Computed values

HSE06 predicts that Cd2 O5 Te1 (Cmcm) has an enthalpy of formation of -1.1 eV/atom. r2SCAN+D4 predicts that Ga1 Si1 Ta1 (Cmcm) has an enthalpy of formation of -0.4 eV/atom. r2SCAN predicts that the ScGa2/CdS (0001) interface has an interface energy E_int of -0.39 J m-2. r2SCAN gives Ag1 Au4 Hf1 (C2/m) a V_zz at the Hf nucleus of -8.51 ×10²¹ V/m², a magnitude of C_Q(Hf) of 693 MHz, a frequency of the uppermost Hf NQR line of 134 MHz, a V_zz at the Ag nucleus of -1.52 ×10²¹ V/m² and a η_Q(Ag) of 0.97.